With r2SCAN meta-GGA, we obtain for tetragonal B2 C1 Er1 Rh2 [I4/mmm] a mean ε2 over 800–2500 nm (interband only, no Drude term) of 23. With r2SCAN meta-GGA, we obtain for tetragonal Au5 Cu4 Ge1 [P4/mmm] a mean ε2 over 800–2500 nm (interband only, no Drude term) of 36. With r2SCAN meta-GGA, we obtain for orthorhombic Ag1 Ge3 Sr2 [Fmmm] a mean ε2 over 800–2500 nm (interband only, no Drude term) of 15. With r2SCAN meta-GGA, we obtain for Ca3Y3Si4 [Amm2] a mean ε2 over 800–2500 nm (interband only, no Drude term) of 15. Calculations on monoclinic La3 Pd7 Si4 [C2/m] with r2SCAN meta-GGA yield a mean ε2 over 800–2500 nm (interband only, no Drude term) of 35. Calculations on Ba4Al3Si5 [P-6m2] with r2SCAN meta-GGA yield a mean ε2 over 800–2500 nm (interband only, no Drude term) of 14. Calculations on hexagonal P3 Sc5 [P63/mcm] with r2SCAN meta-GGA yield a mean ε2 over 800–2500 nm (interband only, no Drude term) of 25. Calculations on hexagonal Ce1 Ga1 Ni1 [P-62m] with r2SCAN meta-GGA yield a mean ε2 over 800–2500 nm (interband only, no Drude term) of 43.